Crystal & Space group & Theory & Cs 5p orbital occupancy per atom & Cs 5p-band center vs. VBM (occupied states) [eV] & I 5p orbital occupancy per atom & I 5p-band center vs. VBM (occupied states) [eV] & O 2p orbital occupancy per atom & O 2p-band center vs. VBM (occupied states) [eV] \\
\hline
Cs2I4O11 & P21/c & r2SCAN & 6.0 & -6.02 & 2.2 & -5.00 & 4.9 & -2.22 \\